## LuNi4P2 (P42/mnm)
r²SCAN results
net spin moment: 0.00 μB per atom

## orthorhombic CoGeTc6 (Pmm2)
r²SCAN results
net spin moment: 0.00 μB per atom

## V2Pt (Fm-3m)
GGA-PBE results
net spin moment: 0.00 μB per atom

## Na8(O2)(PO4)2 (P-1)
r²SCAN results
net spin moment: 0.00 μB per atom

## Lu3Ni2Ir4B3 (C2)
r²SCAN results
net spin moment: 0.00 μB per atom

## Ca2Ni3Be (R-3m)
r²SCAN results
net spin moment: 0.00 μB per atom

## hexagonal PbPd2Sb (P-6m2)
r²SCAN results
net spin moment: 0.00 μB per atom

## tetragonal AgNa2S4Ta (I-4)
r2SCAN+rVV10 results
net spin moment: 0.00 μB per atom

## tetragonal AlBe2N4Nb (I-4)
r²SCAN results
net spin moment: 0.00 μB per atom

## RbLuO2 (I-42d)
r²SCAN results
net spin moment: 0.00 μB per atom

## rhombohedral Ni3S2Sn2 (R-3m)
GGA-PBE results
net spin moment: 0.00 μB per atom

## rhombohedral As2BaGa2O7 (R-3)
r2SCAN+rVV10 results
net spin moment: 0.00 μB per atom

## hexagonal Pb3RbRh (P6_3/mmc)
r2SCAN+rVV10 results
net spin moment: 0.00 μB per atom

## Li2PdPt (Pnma)
r2SCAN+rVV10 results
net spin moment: 0.00 μB per atom

## tetragonal LuNaO2 (P4/mmm)
r²SCAN results
net spin moment: 0.00 μB per atom

## orthorhombic GeTe (Pnma)
r2SCAN+D4 results
net spin moment: 0.00 μB per atom